When hexagonal Hg4OF6 [P63mc, hexagonal] is calculated with r²SCAN, the hull distance is 0.0 meV/atom, the cohesive energy is 2.31 eV/atom, the mass density is 9.81 g/cm^3 and the ΔHf (incl. SOC) is -1.387 eV/atom.
When cubic Na2AuBr [Fm-3m, cubic] is calculated with vdW-DF-cx, the lowest optical phonon frequency at Γ (imaginary shown as negative) is 70.85 1/cm.
We ran PBEsol+D3(BJ) on cubic Sr2AuP [Fm-3m, cubic] and found that its volume per atom is 24.3 Å³/atom.
When monoclinic Ti2NbS6 [C2/m, monoclinic] is calculated with r2SCAN+rVV10 (remark: metallic, and in good metals electrons carry most of the heat), the B/G is 1.93, the longitudinal wave velocity is 4.52 km s⁻¹, the shear sound velocity is 2.51 km s⁻¹, the mean sound velocity vm is 2.79 km s⁻¹, the TD is 307 K and the minimum lattice thermal conductivity is 0.72 W/(m·K).
When neutral hydrogen at an interstitial site in orthorhombic CoNi3Ge2Si2 [Amm2, orthorhombic] (32-atom supercell, referenced to the pure elements) is calculated with GGA-PBEsol, the defect formation energy is 0.55 eV.
When BaMg6Ag4 [P-6m2] is calculated with r²SCAN, the plasma frequency along the a axis is 3.9 eV and the plasma energy along the c axis is 5.7 eV.
We ran r²SCAN on cubic K6Hg2O [Fm-3m, cubic] and found that its D(EF) with spin-orbit interaction is 0.43 per eV per atom.
When trigonal Ti3VC2Sb2 [P3m1, trigonal] is calculated with r²SCAN, the theoretical band-gap energy is 0.00 eV.
When Pd5InSb [P4/mmm] is calculated with PET-OMat-S (machine-learned potential), the VRH shear modulus G is 45.62 GPa, the VRH-averaged elastic modulus E is 122.8 GPa, the elastic stiffness coefficient c11 is 172.8 GPa, the elastic stiffness coefficient c12 is 102.2 GPa, the elastic stiffness coefficient c13 is 116.8 GPa and the elastic stiffness coefficient c33 is 174.7 GPa.
When rhombohedral TeO3 (tellurium trioxide) [R-3c, rhombohedral] is calculated with r2SCAN shifted to the HSE06 gap, the real part of the refractive index at 589 nm with the electric field perpendicular to c is 2.13 and the refractive index along the c axis at 589 nm is 2.16.
When orthorhombic MnSnSb [Fmmm, orthorhombic] is calculated with r²SCAN, the ΔEf is 0.02 eV/atom.
When trigonal AlAg2InO4 [P-3m1, trigonal] is calculated with r²SCAN, the lowest optical phonon frequency at Γ (imaginary shown as negative) is 30.99 1/cm and the lattice thermal conductivity parallel to c (300 K) is 16.95 W/(m·K).
We ran r²SCAN on monoclinic Ba8CuSi16 [Pm, monoclinic] and found that its plasma frequency ωp is 0.99 eV, its root-mean-square Fermi velocity is 2.57 ×10⁵ m/s, its interconnect figure of merit ρλ is 147 ×10⁻¹⁶ Ω m², its minimum plasma frequency is 0.41 eV, its ħω_p (max) is 1.58 eV and its product of bulk resistivity and mean free path (ρ0λ) along the optimal axis is 66.5 ×10⁻¹⁶ Ω m².
We ran r²SCAN on rhombohedral Sr3ScIrO6 [R-3c, rhombohedral] and found that its electric field gradient Vzz at Sr is 4.22 ×10²¹ V/m², its Sr quadrupolar asymmetry parameter ηQ is 0.53, its modulus of the strontium nuclear quadrupole coupling e²Qq/h is 31.1 MHz, its frequency of the uppermost Sr NQR line is 5.07 MHz, its electric field gradient Vzz at Sc is -5.64 ×10²¹ V/m² and its Sc quadrupolar asymmetry parameter ηQ is 0.00.
We ran r²SCAN on orthorhombic Ni3PtGa2 [Cmmm, orthorhombic] and found that its N_3d(EF) of Ni in states/(eV·Ni atom) is 0.55, its N_5d(EF) of Pt in states/(eV·Pt atom) is 0.37, its N_4s(EF) of Ga in states/(eV·Ga atom) is 0.063 and its N_4p(EF) of Ga in states/(eV·Ga atom) is 0.16.
When InSbS3 [P21/m] is calculated with optB86b-vdW, the ΔEf is -0.44 eV/atom.
We ran GGA-PBEsol on 10H-zinc sulfide [P63mc, hexagonal] (-1.6% biaxial strain parallel to (0001)) and found that its strain energy Es is 5.013 meV/atom and its average in-plane normal stress (+ tensile, − compressive) is -2.657 GPa.
When BaN2F [Pmmn] is calculated with r²SCAN, the mean Bader charge on barium atoms is 1.65 e, the mean Bader charge on nitrogen atoms is -0.40 e and the mean Bader charge on fluorine atoms is -0.85 e.
When tetragonal AcFe2PaO8 [I-4m2, tetragonal] is calculated with r2SCAN+U, the conduction-band effective mass is 2.30 m0.
When an antimony substitutional on silicon in cubic Co7Si [Fm-3m, cubic] (1 of 4 replaced) is calculated with GGA-PBEsol, the cell length a is 6.975 Å, the average nearest-neighbor distance at the 12-coordinate dopant site is 2.560 Å and the ΔV_atom/V_atom is 2.548 %.
When YNi4Sn [Cmmm] is calculated with r²SCAN, the ΔEf is -0.37 eV/atom.
We ran r²SCAN on the 119Sn Mössbauer spectrum of Sn [I41/amd] and found that its δIS (Sn, rel. to CaSnO3 or SnO2) is 2.66 mm/s, its ΔEQ(Sn) is -0.86 mm/s, its electric field gradient Vzz at Sn is 10.4 ×10²¹ V/m² and its Sn quadrupolar asymmetry parameter ηQ is 0.10.
We ran r²SCAN on monoclinic Ca2LaCo4Ga2 [C2/m, monoclinic] and found that its per-atom electron population of the occupied Ga(4s) states is 1.4, its centroid of the occupied Ga 4s PDOS (EF = 0) is -6.80 eV, its per-atom electron population of the occupied Ga(4p) states is 2.8 and its centroid of the occupied Ga 4p PDOS (EF = 0) is -2.48 eV.
We ran r²SCAN on the (103) surface of tetragonal TmCo2Ge2 [I4/mmm, tetragonal] and found that its surface energy is 1.29 J/m².
We ran r²SCAN on Sr2Rh4Sn3 [Cmce] and found that its L* value is 78, its a* is 2, its yellowness (b*) is 5 and its CIELAB chroma is 5.
We ran r2SCAN+U on triclinic BiVO(PO4) [P-1, triclinic] and found that its B/G is 1.93, its longitudinal wave velocity is 4.77 km s⁻¹, its shear sound velocity is 2.64 km s⁻¹, its mean sound velocity vm is 2.94 km s⁻¹, its TD is 373 K and its minimum lattice thermal conductivity is 1.0 W/(m·K).
We ran GGA-PBEsol on K2NbCl2Br4 [C2/m] and found that its ΔEf is -1.51 eV/atom.
When orthorhombic Li5Sr2Pd5 [Pmmm, orthorhombic] is calculated with MS2, the ΔEf is -0.37 eV/atom.
When orthorhombic CaAgGe [Pnma, orthorhombic] is calculated with r²SCAN, the elastic modulus c44 is 48.3 GPa, the elastic modulus c55 is 31.5 GPa and the elastic modulus c66 is 28.7 GPa.
We ran r2SCAN shifted to the HSE06 gap on rhombohedral Ac6OsO12 [R-3, rhombohedral] and found that its theoretical absorption threshold measured from the band-gap energy is 0.08 eV, its direct optical absorption onset E_onset at 10 μm⁻¹ is 1.61 eV, its α_direct at λ = 589 nm is 0.00 per μm and its photovoltaic efficiency limit of a 0.5 μm film from direct optical transitions is 12.2 %.
We ran HSE06 on tetragonal ordered Sn0.5Si0.5As [I-42d, tetragonal] (remark: doubtful: it includes the strain energy of another functional's geometry) and found that its ΔEf is 0.11 eV/atom.
We ran r²SCAN on orthorhombic VCr2Ga [Ama2, orthorhombic] (at 300 kelvin) and found that its median phonon mean free path for heat conduction is 28 nm, its median heat-carrier speed is 2.8 km s⁻¹ and its median lifetime of the phonons responsible for heat conduction is 12 ps.